With PBEsol+DMFT, we obtain for IrRh2Al4 (Cmmm) an electronic specific heat coefficient Cel/T of 6.594 mJ/(mol K²). Experimentally, Ti2AlN (P63/mmc) has a Sommerfeld coefficient of 5.92 mJ/(mol K²) (MAX phase, low-temperature heat capacity). Calculations on H-phase Ti2AlN with PBEsol+DMFT yield an electronic specific heat coefficient Cel/T of 5.600 mJ/(mol K²). With PBEsol+DMFT, we obtain for AgCo4 (I4/m) (-1.5% biaxial strain in the (001) plane) an electronic specific heat coefficient Cel/T of 105.40 mJ/(mol K²). Calculations on Ta2Co12AlGa (I4/mmm) with PBEsol+DMFT yield an electronic specific heat coefficient Cel/T of 120.16 mJ/(mol K²).